compound  space group  functional  net magnetization [μB per atom]
Zn$_2$Co$_2$La  I4/mmm, No. 139  DFT (PBE)  0.00
OsCrMn$_2$O$_6$  R3, No. 146  r2SCAN+U  0.40
LuHTe  P$\bar{6}$m2, No. 187  r2SCAN+rVV10  0.00
AgRbGe$_2$S$_5$  P222$_1$, No. 17  r2SCAN+rVV10  0.00
KCa2Sb2  I4/mmm  r2SCAN meta-GGA  0.00
SnAlCu$_3$  P$\bar{6}$m2, No. 187  DFT (PBEsol)  0.00
LiMn2Br6  P1  r2SCAN+rVV10  1.00
HfBa$_3$O$_5$  Pmm2, No. 25  r2SCAN meta-GGA  0.00
ZrBiLu$_2$O$_4$  P4/mmm, No. 123  r2SCAN meta-GGA  0.00
barium hexafluorostannate (BaSnF6)  P63/mmc, #194  DFT (PBE)  0.00
Cd$_3$Rb$_2$  P$\bar{3}$, No. 147  r2SCAN+rVV10  0.00
zinc antimonate (ZnSb$_2$O$_6$)  P$\bar{3}$1m, No. 162  r2SCAN+rVV10  0.00
Bi$_2$TlKS$_4$  P2/m, No. 10  r2SCAN+rVV10  0.00
InHgF$_4$  P$\bar{1}$, No. 2  HSE06 hybrid DFT  0.00
MgPbBr$_4$  P2/c, No. 13  r2SCAN+rVV10  0.00
Ni$_4$ThSi  Cmmm, No. 65  r2SCAN meta-GGA  0.00